Simulation summary

Formula & Space group & System & Method & Remark & Result & experiment \\
\hline
C₆Cl₄O₂ & #14 & -0.75% (001) biaxial strain & HSE06+D3 & - & calculated smallest direct gap 2.620 eV & - \\
Gd₄OsBr₄ (gadolinium osmium bromide) & #15 & - & r2SCAN+rVV10 & - & energy offset ΔE to the next same-spin valence band 0.41 eV & - \\
Zr3C2 & P-3m1 & -0.75% biaxial strain in the (11-20) plane & HSE06 & - & calculated bandgap energy 0.00 eV & - \\
Sr4CaO5 & I4/m & Sr vacancy & r2SCAN with HSE06 band edges & - & unpaired electron number in the q = -1 state 1; unpaired electron number in the q = -2 state 0.00 & - \\
orthorhombic strontium bismuth tantalate & #36 & Bi 4f7/2 core level & HSE06 & - & binding energy relative to the valence band maximum 155.09 eV & - \\
C14H8Mn2MoN12 & P-1 & - & r2SCAN+rVV10 & - & electron occupation of the 3d subshell per manganese atom 5.2; manganese 3d band centre (filled states only, valence band top at zero) -2.25 eV; electron occupation of the 4d subshell per molybdenum atom 4.9; molybdenum 4d band centre (filled states only, valence band top at zero) -4.39 eV; electron occupation of the 2p subshell per carbon atom 2.5; carbon 2p band centre (filled states only, valence band top at zero) -5.18 eV & - \\
lanthanum nickel manganite & #14 & (1 1 1) surface, outermost layer 2 O, subsurface 2 O and O, from the bulk band edges & r2SCAN+U & - & E_vac − E_VBM 6.04 eV & - \\
NiC₆N₂H₄Br₂ & #26 & - & r2SCAN+rVV10 & - & electron effective mass along the a axis 2.1 m_e; electron effective mass along the c axis 4.6 m_e; electron mass parallel to the b-axis 6.6 m_e & - \\
AgHg3Cl8 & P-1 & - & r2SCAN+rVV10 & - & hole effective mass at 16° from the b axis 4.4 m_e; valence-band hole effective mass at an angle of 21° to a 6.2 m_e & - \\
intermetallic Ca₂CuAu₃Ga₄ & #115 & - & r2SCAN & - & interband ε2 at 0.5 eV 122; interband ε2 at 0.75 eV 47; interband ε2 at 1 eV 27; interband ε2 at 1.25 eV 21; interband ε2 at 1.5 eV 15; interband ε2 at 2 eV 18 & - \\
YHfNi2Al4 & Amm2 & - & r2SCAN & - & average Bader volume per Y atom 14.8 Å3; average Bader volume per Hf atom 16.4 Å3; average Bader volume per Ni atom 25.3 Å3; average Bader volume per Al atom 12.2 Å3 & - \\
intermetallic Sr₅Zn₂Sn₅ & #12 & - & r2SCAN & - & unscreened Drude plasma frequency ħω_p 2.22 eV; smallest principal value of unscreened ħω_p 0.54 eV; first (lowest) plasmon energy 11.32 eV; plasmonic figure of merit −ε′/ε″ at 633 nm 0.22; αs (opaque sample) 46 %; daylight transmittance of a 10 nm film 35 % & - \\
WMo₂O₈ (tungsten molybdenum oxide) & #12 & - & PBEsol+DMFT & - & largest screened d-shell local moment in the paramagnetic phase 0.104 μ_B; maximum short-time (τ = 0) d-shell moment 1.591 μ_B; mass enhancement m*/m 1.071 & - \\
CdS & P63mc & at 300 K & r2SCAN+rVV10 & - & κL 9.0 W/m·K; phonon thermal conductivity of the isotopically pure crystal 9.3 W/m·K; lattice thermal conductivity at a grain size of 100 nm 4.4 W/m·K; lattice contribution to the thermal diffusivity 5.9 mm²/s; constant-volume volumetric heat capacity ρc_v 1.53 MJ/(m³ K); heat-capacity-weighted phonon–phonon linewidth in per cent of frequency 0.91 & CdS (hexagonal, P63mc): thermal conductivity = 15.9 W/(m K) (single crystal, 298 K) \\
intermetallic InPb₃Bi & #8 & - & linear response in PBEsol, with spin-orbit coupling & - & λep including spin-orbit effects 1.73 & - \\
ordered Cu₂ZnSi₀.₅Ge₀.₅S₂Te₂ & #38 & - & TPSS & doubtful: it includes the strain energy of another functional's geometry & ΔEf -0.21 eV per atom & - \\